Computed values

* tetragonal V2CrMo2 (I4mm, No. 107): r2SCAN+rVV10 unit cell volume (10 atoms) 136.4 Å³
* Ba3Ta2VO9 (P-3m1): r2SCAN meta-GGA unit cell volume (15 atoms) 204.5 Å³
* monoclinic SrLa3Co2O8 (Cm, No. 8): PBE+U unit cell volume 379.4 Å³, number of atoms in the cell 28, volume per atom 13.55 Å³
* tetragonal Pd7Pb (I4/mmm, No. 139): r2SCAN+SOC unit cell volume 253.3 Å³, number of formula units Z 2
* cubic LiRh2Al (Fm-3m, No. 225): r2SCAN meta-GGA unit cell volume 202.3 Å³, number of formula units Z 4
* rhombohedral TaMo6 (R-3m, No. 166): HSE06 hybrid DFT unit cell volume (hexagonal axes, 21 atoms) 330.3 Å³
* LaZn3As3 (P63/m): r2SCAN+rVV10 unit cell volume 342.2 Å³, number of formula units Z 2, volume per atom 24.44 Å³
* MnCo (Pnma): HSE06 hybrid DFT unit cell volume 78.86 Å³, number of atoms in the cell 8
* Ca2BiTaO6 (I4/m): DFT (PBE) unit cell volume 288.6 Å³, number of formula units Z 2, volume per atom 14.43 Å³
* Al8PAs5Sb2 (R3m): HSE06 hybrid DFT unit cell volume (hexagonal axes) 1156 Å³, number of atoms in the cell 48, volume per atom 24.08 Å³
* tetragonal GdNbRu2 (P4/mmm, No. 123): r2SCAN meta-GGA unit cell volume 71.48 Å³, number of formula units Z 1
* trigonal Mg2SeTe (P3m1, No. 156): r2SCAN meta-GGA unit cell volume 119.2 Å³, number of atoms in the cell 4